Calculated properties

We ran r2SCAN on IrSrSi$_2$ (Cmcm, no. 63) and found that its Ir 5d orbital occupancy per atom is 8.3, its occupied Ir 5d band centre relative to E$_F$ is -3.16 eV, its Si 3p orbital occupancy per atom is 3.0 and its occupied Si 3p band centre relative to E$_F$ is -3.40 eV.

We ran r²SCAN+rVV10 on GaNH$_2$ (P3m1, no. 156) and found that its Ga 4s orbital occupancy per atom is 0.8, its normalized first moment of the occupied Ga 4s projected density of states about the VBM is -6.10 eV, its Ga 4p orbital occupancy per atom is 1.2, its normalized first moment of the occupied Ga 4p projected density of states about the VBM is -2.27 eV, its N 2p orbital occupancy per atom is 4.3 and its normalized first moment of the occupied N 2p projected density of states about the VBM is -3.04 eV.